{"compound": "Y2Si7O2", "space_group": "R-3m", "method": "DFT-PBEsol", "volume of the unit cell (hexagonal axes) [Å³]": 1202, "number of formula units Z": 6}
{"compound": "ordered Ti2In0.5Ga0.5", "space_group": "C2/m", "method": "r2SCAN+SOC", "unit-cell volume [Å³]": 206.8, "number of atoms in the cell": 12}